Computed values

* orthorhombic Rb₃CuO₂F₂ (Cmcm): the Bethe-Salpeter equation (on r2SCAN's bands) S1 exciton binding energy (BSE) 2.363 eV, energy of the lowest singlet exciton relative to the lowest triplet 615.5 meV, oscillator strength f of the lowest-energy bright exciton, maximized over light polarization 11.9 per nm³, first bright exciton's total oscillator strength 3.98 per nm³, energy difference ΔE between the first non-dark singlet state and the lowest singlet state 688 meV, splitting between the lowest singlet and the lowest bright exciton 1447 meV
* triclinic KSnO₂ (P1̄), gap: HSE06: the Bethe-Salpeter equation (on r2SCAN's bands) S1 exciton binding energy (BSE) 0.844 eV, splitting between the lowest singlet and the lowest bright exciton 0.000 meV, energy difference ΔE between the first non-dark singlet state and the lowest singlet state 0.000 meV, first bright exciton's total oscillator strength 1.75 per nm³, oscillator strength f of the lowest-energy bright exciton, maximized over light polarization 5.3 per nm³, energy of the lowest singlet exciton relative to the lowest triplet 678.0 meV